Computed values

We ran PBEsol+DMFT on orthorhombic MnNi3Te2Se2 (Cmm2, No. 35) and found that its largest paramagnetic-state d-shell local moment at long times is 0.572 μ_B, its largest equal-time local magnetic moment of any d shell is 2.356 μ_B and its m*/m_band is 1.286.
We ran PBEsol+DMFT on rhombohedral AgCuF6 (R-3, No. 148) and found that its largest paramagnetic-state d-shell local moment at long times is 0.216 μ_B and its largest equal-time local magnetic moment of any d shell is 0.961 μ_B.
When orthorhombic Ni2In3Bi (Fmm2, No. 42) is calculated with PBEsol+DMFT, the largest paramagnetic-state d-shell local moment at long times is 0.065 μ_B, the largest equal-time local magnetic moment of any d shell is 0.969 μ_B and the m*/m_band is 1.195.
When hexagonal nickel nitride (P6322, No. 182) is calculated with PBEsol+DMFT, the largest paramagnetic-state d-shell local moment at long times is 0.092 μ_B, the largest equal-time local magnetic moment of any d shell is 1.071 μ_B and the m*/m_band is 1.526.
We ran PBEsol+DMFT on tetragonal FeBi2 (I4/mcm, No. 140) and found that its largest paramagnetic-state d-shell local moment at long times is 2.104 μ_B and its largest equal-time local magnetic moment of any d shell is 2.457 μ_B.
We ran PBEsol+DMFT on δ-niobium mononitride and found that its largest paramagnetic-state d-shell local moment at long times is 0.087 μ_B, its largest equal-time local magnetic moment of any d shell is 1.592 μ_B and its m*/m_band is 1.113.
We ran PBEsol+DMFT on H4NiO2Br2 (C2/m) and found that its largest paramagnetic-state d-shell local moment at long times is 1.858 μ_B and its largest equal-time local magnetic moment of any d shell is 1.896 μ_B.
When MnRuPdAl (F-43m) is calculated with PBEsol+DMFT (remark: not the ground state), the largest paramagnetic-state d-shell local moment at long times is 3.680 μ_B and the largest equal-time local magnetic moment of any d shell is 3.825 μ_B.